Calculated properties

PET-OMat-S+D3(BJ) (machine-learned potential) predicts that triclinic AuAsSe4 [P-1, No. 2] has a cell volume of 323.9 Å³, a number of formula units Z of 2 and a volume per atom of 26.99 Å³. DFT-LDA gives tetragonal FeSe [P4/nmm, No. 129] (remark: doubtful) a cell volume of 68.54 Å³ and a number of formula units Z of 2. DFT (PBEsol) predicts that WTaO4 [P-421m] has a conventional cell volume of 136.3 Å³ and a number of formula units Z of 2. r²SCAN+rVV10 gives rock-salt CdS a unit cell volume (8 atoms) of 160.7 Å³. r2SCAN meta-GGA predicts that hexagonal La3AgAl3Ge2 [P-62m, No. 189] has a cell volume of 210.4 Å³ and a number of formula units Z of 1. DFT (PBEsol) gives tetragonal CaCuIn5 [P4/mmm, No. 123] a unit cell volume (Z = 1) of 160.9 Å³ and a volume per atom of 22.98 Å³. r2SCAN meta-GGA predicts that AuSn2 [R-3m] has a unit cell volume (hexagonal axes) of 227.7 Å³ and a number of atoms in the cell of 9. r2SCAN meta-GGA predicts that tetragonal Li4Pt9H27 [P4/mmm, No. 123] has a unit-cell volume (40 atoms) of 365.6 Å³ and a volume per atom of 9.140 Å³.